r²SCAN shifted to the HSE06 gap predicts that HoAlF6 in Fm-3m has a direct absorption edge (α = 10 μm⁻¹) of 10.79 eV, a direct absorption coefficient at 589 nm of 0.00 per μm and an ideal solar conversion efficiency of a 0.5 micron thick PV cell without phonon-assisted absorption of 0.0 %.
r²SCAN+U+rVV10 shifted to the HSE06 gap gives Na₆FeBr₆Cl₂ in No. 225 a direct absorption edge (α = 10 μm⁻¹) of 5.20 eV, a direct absorption coefficient at 589 nm of 0.00 per μm and an ideal solar conversion efficiency of a 0.5 micron thick PV cell without phonon-assisted absorption of 0.0 %.
r²SCAN shifted to the HSE06 gap gives CaNpF₆ in No. 225 a direct absorption edge (α = 10 μm⁻¹) of 7.95 eV, a direct absorption coefficient at 589 nm of 0.00 per μm and an ideal solar conversion efficiency of a 0.5 micron thick PV cell without phonon-assisted absorption of 0.0 %.
r²SCAN shifted to the HSE06 gap gives BaPa₂N₄ in No. 227 a direct absorption edge (α = 10 μm⁻¹) of 3.74 eV, a direct absorption coefficient at 589 nm of 0.00 per μm and an ideal solar conversion efficiency of a 0.5 micron thick PV cell without phonon-assisted absorption of 0.7 %.
r²SCAN shifted to the HSE06 gap gives FrBH₄ in No. 216 a direct absorption edge (α = 10 μm⁻¹) of 7.06 eV, a direct absorption coefficient at 589 nm of 0.00 per μm and an ideal solar conversion efficiency of a 0.5 micron thick PV cell without phonon-assisted absorption of 0.0 %.
r²SCAN shifted to the HSE06 gap predicts that cubic Na₂MoO₄ has a direct absorption edge (α = 10 μm⁻¹) of 6.00 eV, a direct absorption coefficient at 589 nm of 0.00 per μm and an ideal solar conversion efficiency of a 0.5 micron thick PV cell without phonon-assisted absorption of 0.0 %.
r²SCAN shifted to the HSE06 gap gives Rb6RhF12 in P-1 a direct absorption edge (α = 10 μm⁻¹) of 2.81 eV and a direct absorption coefficient at 589 nm of 0.00 per μm.
r²SCAN+rVV10 shifted to the HSE06 gap gives Cs2AgScBr6 in Fm-3m a direct absorption edge (α = 10 μm⁻¹) of 4.37 eV, a direct absorption coefficient at 589 nm of 0.00 per μm and an ideal solar conversion efficiency of a 0.5 micron thick PV cell without phonon-assisted absorption of 0.0 %.
r²SCAN shifted to the HSE06 gap predicts that BaPbOsO₆ in No. 149 has a direct absorption edge (α = 10 μm⁻¹) of 1.38 eV and an ideal solar conversion efficiency of a 0.5 micron thick PV cell without phonon-assisted absorption of 27.7 %.
r²SCAN shifted to the HSE06 gap gives Li6GeO4Br2 in F-43m a direct absorption edge (α = 10 μm⁻¹) of 6.66 eV, a direct absorption coefficient at 589 nm of 0.00 per μm and an ideal solar conversion efficiency of a 0.5 micron thick PV cell without phonon-assisted absorption of 0.0 %.
r²SCAN shifted to the HSE06 gap predicts that Y₂ZnO₄ in No. 227 has a direct absorption edge (α = 10 μm⁻¹) of 5.58 eV, a direct absorption coefficient at 589 nm of 0.00 per μm and an ideal solar conversion efficiency of a 0.5 micron thick PV cell without phonon-assisted absorption of 0.0 %.
r²SCAN+U shifted to the HSE06 gap gives β-Fe₂O₃ a direct absorption edge (α = 10 μm⁻¹) of 3.41 eV, a direct absorption coefficient at 589 nm of 0.00 per μm and an ideal solar conversion efficiency of a 0.5 micron thick PV cell without phonon-assisted absorption of 3.1 %.
r²SCAN shifted to the HSE06 gap predicts that BaCu₃Ti₄O₁₂ in No. 204 has a direct absorption edge (α = 10 μm⁻¹) of 3.58 eV, a direct absorption coefficient at 589 nm of 0.00 per μm and an ideal solar conversion efficiency of a 0.5 micron thick PV cell without phonon-assisted absorption of 1.3 %.
r²SCAN+U shifted to the HSE06 gap predicts that K₂AgFeF₆ in No. 225 has a direct absorption edge (α = 10 μm⁻¹) of 4.50 eV, a direct absorption coefficient at 589 nm of 0.00 per μm and an ideal solar conversion efficiency of a 0.5 micron thick PV cell without phonon-assisted absorption of 0.3 %.
r²SCAN+rVV10 shifted to the HSE06 gap predicts that Cs₃TeO₄F in No. 215 has a direct absorption edge (α = 10 μm⁻¹) of 5.89 eV, a direct absorption coefficient at 589 nm of 0.00 per μm and an ideal solar conversion efficiency of a 0.5 micron thick PV cell without phonon-assisted absorption of 0.0 %.
r²SCAN+rVV10 shifted to the HSE06 gap predicts that Fr₂KLaCl₆ in No. 225 has a direct absorption edge (α = 10 μm⁻¹) of 6.42 eV, a direct absorption coefficient at 589 nm of 0.00 per μm and an ideal solar conversion efficiency of a 0.5 micron thick PV cell without phonon-assisted absorption of 0.0 %.
r²SCAN+U shifted to the HSE06 gap gives Li4CoF7 in Imm2 a direct absorption edge (α = 10 μm⁻¹) of 5.07 eV, a direct absorption coefficient at 589 nm of 0.00 per μm and an ideal solar conversion efficiency of a 0.5 micron thick PV cell without phonon-assisted absorption of 0.0 %.